Simulation summary

Mn2ZrS4 (P4122), 300 K by DFT (r2SCAN) => 3rd-order/2nd-order force ratio in percent for thermal displacements with classical statistics 21, percent 4-phonon contribution to τ⁻¹ of heat-carrying phonons 9, coherence contribution to lattice thermal conductivity in percent 11